First-principles data

- tetragonal LuB₂C₂ in P4/mbm, no. 127: DFT (PBEsol) conventional cell volume 94.70 Å³, number of atoms in the cell 10